{"compound": "amorphous Al2O3", "system": "Ni on Al's site, mean over sites", "method": "HSE", "remark": "this method missed its lab check; a learned potential made the glass", "ε_vert(+1→0) − E_VBM [eV]": 1.88, "vertical trap depth below the conduction band edge for q = +1 → 0 [eV]": 3.61, "ε_vert(0→-1) − E_VBM [eV]": 3.12, "vertical trap depth below the conduction band edge for q = 0 → -1 [eV]": 2.34, "ε_vert(-1→0) − E_VBM [eV]": 0.27, "vertical trap depth below the conduction band edge for q = -1 → 0 [eV]": 5.20}